r2SCAN+U run on NiCo3O8 in Cmc21 finished: heat of formation = -0.77 eV atom⁻¹
DFT-r2SCAN run on K2NaGaO3 in Cmme finished: bulk modulus divided by modulus of rigidity = 1.86, longitudinal sound velocity = 5.74 km s⁻¹, shear wave velocity = 3.21 km s⁻¹, Debye velocity = 3.57 km s⁻¹, Debye temperature θ_D = 423 K, lower limit of lattice thermal conductivity = 1.1 W/(m K)
DFT-PBEsol run on In4GaAs3Sb2 in R3m, +1% biaxial strain in the (11-20) plane finished: lowest zone-center optical phonon frequency (negative if imaginary) = 26.03 cm-1
DFT-r2SCAN run on CsNaGa2H8 in R-3 finished: DOS effective mass m_d* of the conduction band = 1.6 mₑ, effective density of states in the conduction band at 300 K = 5.3e+19 per cm³, energy separation between the two lowest conduction bands = 0.62 eV, m_h = 3.2 mₑ, m_h* (DOS) = 8.1 mₑ, effective density of states at the valence band edge at 300 K = 5.8e+20 per cm³
r2SCAN+SOC run on Mn1 N3 Sr3 in P6₃/m finished: spin magnetization μ₀M = 0.18 T
DFT-r2SCAN run on La1 Pd2 Sn2 in P4/nmm finished: wavelength of the reflectance dip = 450 nm, dip reflectance = 31 %
r2SCAN+rVV10 run on CsYBeSe3 in Cmcm finished: convex hull distance ΔE_hull = 18 meV/atom, E_coh = 4.51 eV atom⁻¹, ρ = 4.53 g/cm^3
DFT-r2SCAN run on Np1 O6 Pb1 Pt1 in P-31c finished: principal EFG component V_zz at the Pb site = -11.3 ×10²¹ V/m², lead electric field gradient (EFG) asymmetry parameter = 0.00, principal EFG component V_zz at the O site = 10.6 ×10²¹ V/m², oxygen electric field gradient (EFG) asymmetry parameter = 0.56, absolute value of eQV_zz/h at the oxygen nucleus = 6.56 MHz, highest O NQR frequency = 1.87 MHz
DFT-r2SCAN run on SrVTeO6 in P312, at 300 K finished: wavenumber below which vibrational modes carry 50% of the heat current = 66 cm-1, wavenumber below which vibrational modes carry 90% of the heat current = 185 cm-1
r2SCAN+rVV10 run on WTe2I in Pmmn finished: W 5d orbital occupancy per atom = 5.1, occupied W 5d band centre relative to E_F = -2.55 eV, Te 5s orbital occupancy per atom = 1.8, occupied Te 5s band centre relative to E_F = -11.22 eV, Te 5p orbital occupancy per atom = 4.1, occupied Te 5p band centre relative to E_F = -3.03 eV
DFT-r2SCAN run on Hf3 Ni12 Sc1 in P4/mmm finished: Re ε_r at 633 nm wavelength = 10, imaginary part of the relative permittivity at 633 nm = 44
r2SCAN+rVV10 run on KTl3Sb2Se6 in C2/m finished: mean K Bader volume = 20.8 Å3, mean Tl Bader volume = 27.9 Å3, mean Sb Bader volume = 23.4 Å3, mean Se Bader volume = 31.5 Å3
r2SCAN+U run on Cu2 Fe3 O24 P6 V1 in P1 finished: calculated smallest direct gap = 1.01 eV
r2SCAN+rVV10 run on Y8Bi3Te4Se in R-3m finished: interband imaginary permittivity ε″ at 3 eV = 8.5, interband imaginary permittivity ε″ at 5 eV = 8.8
DFT-r2SCAN run on Rh2 V1 Zn1 in P4/mmm finished: Re ε_r at 633 nm wavelength = 4.5, imaginary part of the relative permittivity at 633 nm = 36
HSE06+SOC run on Cs2 F6 Si1 in Fm-3m, n-type carriers finished: S (600 K, doping 1e+18 cm⁻³) = -499 μV/K, S (600 K, doping 1e+19 cm⁻³) = -303 μV/K, S (600 K, doping 1e+20 cm⁻³) = -128 μV/K
DFT-r2SCAN run on Cd2 Hg1 O3 in R-3m finished: cell volume per atom = 15.1 Å^3/atom
DFT-r2SCAN run on Hf2 Sc1 Zn6 in P6/mmm finished: orbital-resolved DOS at E_F for Sc 3d (eV⁻¹ per Sc atom) = 1.10, orbital-resolved DOS at E_F for Hf 5d (eV⁻¹ per Hf atom) = 1.12, orbital-resolved DOS at E_F for Zn 3d (eV⁻¹ per Zn atom) = 0.018
DFT-r2SCAN run on Ir1 Mg1 Ni1 in Imma finished: μ_0M_s = 0.017 T, spin polarization at the Fermi level = 0.0 %
DFT-r2SCAN run on Y6Mg23C in Fm-3m finished: incompressibility = 44 GPa
DFT-r2SCAN run on Au7 Sr2 Zn12 in P-6 finished: Au 5d orbital occupancy per atom = 9.8, occupied Au 5d band centre relative to E_F = -5.07 eV, Zn 3d orbital occupancy per atom = 10, occupied Zn 3d band centre relative to E_F = -7.60 eV
r2SCAN+SOC run on Ba5In4Te4S7 in Imm2, holes finished: S (900 K, doping 1e+18 cm⁻³) = 584 μV/K, S (900 K, doping 1e+19 cm⁻³) = 386 μV/K, S (900 K, doping 1e+20 cm⁻³) = 193 μV/K, S (900 K, doping 1e+21 cm⁻³) = 56 μV/K
DFT-r2SCAN run on Ag1 Rh2 Zr2 in P4/mbm finished: heat of formation = -0.62 eV atom⁻¹
DFT-r2SCAN run on B1 Pd6 Si1 Sr2 in R-3m finished: modulus of rigidity (G) = 34.8 GPa, modulus of elasticity = 94.6 GPa, Poisson ratio (ν) = 0.36, ρ = 7.82 g/cm^3, incompressibility K = 112 GPa, universal anisotropy index A^U = 0.59